Compound, Symmetry, Theory, Remark, Result
NpC6, "P4/mmm, tetragonal", DFT-LDA, not the ground state, cell volume V 61.00 Å³; number of atoms in the cell 7; volume per atom 8.715 Å³
PtAgO2, "P2/m, monoclinic", r2SCAN meta-GGA, -, volume of the unit cell 109.1 Å³; number of atoms in the cell 8; volume per atom 13.63 Å³
wurtzite AlP, P63mc, DFT (PBE), -, unit cell volume (4 atoms) 83.45 Å³
MgSnO2, "P4/nmm, tetragonal", rev-vdW-DF2, -, unit cell volume (Z = 2) 139.3 Å³